First-principles data

formula  space group  system  method  result
LuWO4Cl  #2  electron transport  HSE06+SOC  Seebeck coefficient at 300 K (doping 1e+18 per cm³) -559 μV/K; Seebeck coefficient at 300 K (doping 1e+19 per cm³) -362 μV/K; Seebeck coefficient at 300 K (doping 1e+20 per cm³) -176 μV/K; Seebeck coefficient at 300 K (doping 1e+21 per cm³) -59 μV/K
Zr2CrIr2CuAl2  P-4m2  -  r2SCAN  nearest neighbours (Cu–Al) 2.71 Å; nearest neighbours (Ir–Al) 2.71 Å; nearest neighbours (Zr–Ir) 2.72 Å; nearest neighbours (Zr–Cr) 2.76 Å
RbKBiF6  #163  -  r2SCAN shifted to the HSE06 gap  refractive index at 589 nm (across c) 1.50; refractive index at 589 nm (along c) 1.48
Cs2TlIF2  #123  -  r2SCAN+rVV10  mean electron effective mass 0.38 electron masses
RhPtGe4  #15  -  r2SCAN  states at the Fermi level per eV per atom of its element (Rh 4d) 0.25; states at the Fermi level per eV per atom of its element (Pt 5d) 0.11; states at the Fermi level per eV per atom of its element (Ge 4s) 0.039; states at the Fermi level per eV per atom of its element (Ge 4p) 0.33
Sc2HfN3  P-3m1  -  r2SCAN  volume 11.4 Å³ per atom
Ba2BiBr  #166  -  r2SCAN shifted to the HSE06 gap+SOC  refractive index at 589 nm (across c) 2.46; refractive index at 589 nm (along c) 3.15
ThCd2  #191  -  r2SCAN  interband ε2 (3 eV) 8.6; interband ε2 (5 eV) 5.7